Crystal, Space group, System, Functional, Remark, Result
anti-ThCr2Si2-type La2BiO2, -, -, "anisotropic Eliashberg theory in PBEsol, with spin-orbit coupling", -, superconducting critical temperature from the anisotropic Eliashberg equations with spin-orbit interaction 0.3 K
Sc5Zr4N10, C2/m, "(001) surface, ending in ScN over ScN and ScN and, on the other side, ending in ScN over ScN and N", r2SCAN, -, γ_avg 2.00 J/m^2; isotropic part of the mean tensile surface stress 0.7 N/m
1:2 ordered perovskite Ba3MgTa2O9, -, -, r2SCAN, -, shear modulus G 91 GPa; modulus of elasticity 225 GPa
hexagonal ScZr5, "P-62m, No. 189", -, r2SCAN, -, wavenumber of the lowest-lying optical phonon at the Brillouin zone centre (negative if imaginary) 100.0 cm-1
hexagonal RhPdSn, "P63/mmc, No. 194", -, r2SCAN, -, electric field gradient Vzz at Sn 13.3 ×10²¹ V/m²; quadrupole asymmetry parameter for tin 0.00
rhombohedral CaHgAl2Br8, "R-3, No. 148", -, r²SCAN+rVV10, -, average electron effective mass 2.00 mₑ
orthorhombic Ag3Ga2Al, "Pmmn, No. 59", -, r2SCAN, -, unscreened free-carrier plasma energy ħω_p 6.33 eV; lowest of the three principal unscreened plasma energies 5.69 eV; lowest plasmon frequency 10.96 eV; quasi-static Q_LSPR (−ε1/ε2) at 633 nm 0.94; opaque-surface solar absorptance α_sol 23 %; T_lum (film thickness 10 nm) 16 %
rhombohedral ScIn2CrS6, "R3, No. 146", -, r2SCAN, -, shear modulus G 39.6 GPa; modulus of elasticity 103 GPa; Poisson's ratio 0.30; density ρ 4.19 g/cc; incompressibility K 87.2 GPa; universal anisotropy index A^U 0.05
orthorhombic Ca5YAg6, "Cmmm, No. 65", -, r2SCAN, -, C11 73.0 GPa; C12 27.8 GPa; C13 33.1 GPa; C22 70.9 GPa; C23 31.9 GPa; C33 67.4 GPa
Sc3Ru2Al, P4/mmm, -, optB88-vdW, -, D(E) averaged from about 0.2 eV below to about 0.2 eV above EF 0.521 states/eV per atom
wurtzite AlN, "P63mc, No. 186", N_{i}–O_{N}, HSE06, O_N–N_i(-2) has rearranged away from the named sites; shallow levels aren't counted, lowest stable net charge -2 e
tetragonal AuAlBi, "P4/nmm, No. 129", -, r2SCAN, -, λ at the reflectance dip 520 nm; reflectivity at the bottom of the spectral dip 65 %
trigonal HfTaGaC, "P-3m1, No. 164", -, optB88-vdW, doubtful: it includes the strain energy of another functional's geometry, formation energy per atom -0.72 eV per atom
tetragonal MnInAs, "P4/nmm, No. 129", -, "r²SCAN with spin-orbit coupling, self-consistent", -, magnetic anisotropy energy density K calculated self-consistently with r²SCAN 0.59 MJ/m³; magnetocrystalline anisotropy energy per magnetic site in r2SCAN with self-consistent spin-orbit coupling 0.261 meV
trigonal Fe2Ni, "P-3m1, No. 164", -, r2SCAN, -, electric field gradient Vzz at Fe 0.72 ×10²¹ V/m²; quadrupole asymmetry parameter for iron 0.00; electric field gradient Vzz at Ni -0.82 ×10²¹ V/m²; quadrupole asymmetry parameter for nickel 0.00; magnitude of the Ni quadrupole coupling constant 3.20 MHz; max. NQR freq. (Ni) 1.60 MHz
monoclinic PdBr2, "C2/c, No. 15", -, r²SCAN+rVV10, -, bulk-to-shear modulus ratio 2.31; compressional wave velocity 2.16 km s⁻¹; shear sound velocity 1.13 km s⁻¹; Debye sound velocity vD 1.27 km s⁻¹; Debye temperature TD 126 K; amorphous limit of the lattice thermal conductivity 0.28 W/(m K)